According to r²SCAN shifted to the HSE06 gap, Ag3Cl2F [No. 139] has an index of refraction at 589 nm for light polarized perpendicular to the c-axis of 2.05 and a refractive index at 589 nm for light polarized along c of 2.07.
According to PBEsol with spin–orbit coupling, ordered W0.75Mo0.25 [No. 139] has a free-carrier plasma frequency of 7.0 eV, an RMS Fermi speed of 0.82 ×10⁶ m/s, an ω_log of 20 meV, a coupling-weighted RMS phonon energy of 22 meV, a λ⟨ω²⟩ of 130 meV² and a median phonon energy weighted by α²F(ω)/ω of 20 meV.
According to r²SCAN+rVV10, MnPdTe4 [No. 12] has an absolute value of the nuclear quadrupole coupling constant of palladium of 18.3 MHz and a highest-frequency Pd NQR line of 5.06 MHz.
According to r²SCAN+U, BaFe2(PO4)2 [No. 1] (for T = 300 K) has a median heat-carrier speed in the most thermally conductive direction of 2.1 km s⁻¹ and a median lifetime of heat-carrying phonons along the direction of highest thermal conductivity of 4.6 ps.
According to r²SCAN+rVV10, MgB2 (10-10) grown on BAs (110) has a shortest nearest-neighbour distance across the interface of 1.66 Å and an interfacial dipole of -0.45 eV.
At the r²SCAN level, Pb2TiF8 [No. 12] shows a ΔE_hull of 0.0 meV/atom, a cohesive energy of 4.67 eV/atom, a crystallographic density Dx of 5.80 g/cc and a ΔEf with SOC of -3.025 eV/atom.
According to HSE, n-type carriers in DyCuSn [No. 186] has a thermoelectric power (TEP) at 900 K with doping of 1e+18 per cubic centimetre of -25 uV/K, a thermoelectric power (TEP) at 900 K with doping of 1e+19 per cubic centimetre of -26 uV/K, a thermoelectric power (TEP) at 900 K with doping of 1e+20 per cubic centimetre of -27 uV/K and a thermoelectric power (TEP) at 900 K with doping of 1e+21 per cubic centimetre of -30 uV/K.
According to r²SCAN, Ca6Zn2O [P21/c] has a total magnetic moment per atom of 0.01 μB/atom.
According to r²SCAN+rVV10 with HSE06 band edges, YVO4 (110)/MnPS3 (001) has a valence band offset ΔEv (positive if lower in MnPS3) of -2.25 eV and a conduction band offset ΔEc (positive if lower in MnPS3) of -0.79 eV.
According to GGA-PBEsol, B5NPSb3 [No. 8] has a ΔEf of 0.32 eV/atom.
At the r²SCAN level, CeNi9Si4 [I4/mcm] shows a width of the hyperbolic region of 0.00 eV and a mean imaginary part of the interband dielectric function from 800 to 2500 nm of 46.
According to r²SCAN, NaTi2N3 [No. 164] has a ΔEf of -1.50 eV/atom.